With DFT (PBEsol), we obtain for AlMo4S8 in F-43m a unit cell volume of 902.2 Å³ and a number of atoms in the cell of 52.